monoclinic ScLuTe2Se2 (space group C2/c) | r2SCAN | conventional cell volume: 654.2 Å³ | number of atoms in the cell: 24 | volume per atom: 27.26 Å³
tetragonal Ta3OsSe2 (space group P4mm) | r2SCAN+rVV10 | cell volume V: 110.9 Å³ | number of atoms in the cell: 6
tetragonal NiRh2YB (space group P4/mmm) | r2SCAN+rVV10 | cell volume V: 68.77 Å³ | number of formula units Z: 1
tetragonal Al8Fe4Th (space group I4/mmm) | PET-OMat-S (machine-learned potential) | cell volume: 390.0 Å³ | number of formula units Z: 2
LaAgSn (space group Pnma) | r2SCAN | volume of the conventional unit cell: 318.6 Å³ | number of formula units Z: 4
ScMoSnN (space group P-6m2) | PBEsol | volume of the unit cell: 121.2 Å³ | number of formula units Z: 2
hexagonal TaGe (space group P63/mmc) | PBE | unit cell volume: 89.20 Å³ | number of formula units Z: 2
rhombohedral Ti4Au3N3 (space group R-3m) | r2SCAN | cell volume V (hexagonal axes): 380.1 Å³ | number of atoms in the cell: 30